Calculated properties

At the HSE level, a Se atom occupying an As lattice site in MgAs4 (P4_12_12) (on the 8b lattice site at 0.02, 0.9, 0.13) shows a (1+/0) CTL above the VBM of 1.10 eV, a (1+/0) CTL below the CBM of 0.37 eV, a (0/1-) CTL above the VBM of 1.43 eV and a (0/1-) CTL below the CBM of 0.04 eV.
According to DD-RSH-CAM, an O atom occupying an As lattice site in zinc diarsenide (P4_32_12) (on the 8b lattice site at 0.0, 0.98, 0.87) has a (1+/0) CTL above the VBM of 0.83 eV, a (1+/0) CTL below the CBM of 0.90 eV, a (0/1-) CTL above the VBM of 0.94 eV and a (0/1-) CTL below the CBM of 0.79 eV.
At the HSE level, a La atom occupying a Hg lattice site in HgZn2Se3 (Cc) shows a (1+/0) CTL above the VBM of 1.44 eV and a (1+/0) CTL below the CBM of 0.00 eV.
At the PBE0 level, a complex of a S atom occupying an O lattice site and a Cu atom occupying a Zn lattice site in zinc oxide (remark: Cu_Zn–S_O(+4) may not be converged; Cu_Zn–S_O can rearrange into a lower defect) shows a (4+/2+) CTL above the VBM of 0.59 eV.